Calculated properties

hybrid DFT (HSE06) run on Na2MgRhO4 (P2/m) finished: largest sphere-integrated Rh moment magnitude = 0.58 μB, largest sphere-integrated O moment magnitude = 0.12 μB
hybrid DFT (HSE06) run on Na2MgCo3O8 (#12) finished: largest sphere-integrated Co moment magnitude = 1.02 μB
hybrid DFT (HSE06) run on YMg2Ti3S8 (R-3m) finished: largest sphere-integrated Ti moment magnitude = 0.83 μB
hybrid DFT (HSE06) run on Sr2YSnO6 (#14) finished: largest sphere-integrated O moment magnitude = 0.24 μB
hybrid DFT (HSE06) run on K2Mn3(AsO4)3 (#15) finished: largest sphere-integrated Mn moment magnitude = 4.25 μB
hybrid DFT (HSE06) run on Ca2BiIrO6 (#148) finished: largest sphere-integrated Ir moment magnitude = 0.91 μB
hybrid DFT (HSE06) run on Li2Mn3F8 (#2) finished: largest sphere-integrated Mn moment magnitude = 4.24 μB
hybrid DFT (HSE06) run on LiTiI4 (#10) finished: largest sphere-integrated Ti moment magnitude = 0.94 μB